compound; space group; method; result
silver cobalt fluoride AgCoF₃; Pnma; r2SCAN+U; "cell volume V 251.4 Å³; number of formula units Z 4"
Nb6AuIn; P4/mmm; r2SCAN; "conventional cell volume 146.5 Å³; number of formula units Z 1"
lanthanum gold oxide LaAuO₂; Pnnm; PBEsol; "unit-cell volume 132.6 Å³; number of formula units Z 2"
cadmium phosphide CdP₄; P2₁/c; SCAN; "unit cell volume 205.2 Å³; number of formula units Z 2"
scandium gallium oxide ScGaO₃; C2/m; HSEsol; "unit-cell volume 230.2 Å³; number of atoms in the cell 20"
Fe-Co-Pd compound Fe₄Co₃Pd; Cmmm; PET-OMat-S (machine-learned potential); unit cell volume (16 atoms) 194.1 Å³
GeSi₃C₃Sn; Pm; PET-OMAD-S (machine-learned potential); volume of the unit cell (16 atoms) 222.5 Å³
V-Ru-Cu-Zn compound VRuCuZn; F4̄3m; MACE-MPA-0 (machine-learned potential); "volume of the conventional unit cell 212.4 Å³; number of formula units Z 4"
strontium yttrium iron oxide Sr₆Y₂Fe₄O₁₅; C2; PBE+U; "unit cell volume 841.3 Å³; number of formula units Z 2"
gadolinium zirconium tungsten oxide GdZr₆WO₁₆; I4̄m2; r2SCAN; unit-cell volume (48 atoms) 542.4 Å³
α-ZrSb₂; -; r2SCAN+rVV10; "cell volume (24 atoms) 587.3 Å³; volume per atom 24.47 Å³"
α-cristobalite SiO2; P41212; rigid-ion Morse (force field); volume of the conventional unit cell (12 atoms) 159.7 Å³